{"formula": "YAsS3", "sg": "Ama2", "xc": "r²SCAN", "powder d [pm/V]": 10.1, "largest d with pump and harmonic polarised alike [pm/V]": 14.0, "Miller ratio [pm/V]": 0.091}
{"formula": "Cu2Ag", "sg": "I4/mmm", "xc": "r²SCAN", "plasma frequency [eV]": 8.41, "rms Fermi velocity [×10⁵ m/s]": 11.2, "resistivity times mean free path [×10⁻¹⁶ Ω m²]": 8.01, "lowest plasma frequency [eV]": 8.24, "highest plasma frequency [eV]": 8.49, "resistivity times mean free path along best axis [×10⁻¹⁶ Ω m²]": 7.59}
{"formula": "Li2CaPuCl8", "sg": "P-1", "xc": "r2SCAN+U", "formation energy [eV per atom]": -2.19}
{"formula": "CsRbLi2I4", "sg": "Imm2", "case": "under biaxial strain of -2% in the (100) plane", "xc": "r²SCAN", "energy relative to the unstrained cell [meV/atom]": 2.475, "mean in-plane stress, positive in tension [GPa]": -0.483}